Computed values

| crystal | symmetry | functional | volume of the conventional unit cell (hexagonal axes) [Å³] | number of atoms in the cell |
|---|---|---|---|---|
| La$_7$BCl$_{12}$ | R-3, rhombohedral | r²SCAN+rVV10 | 1823 | 60 |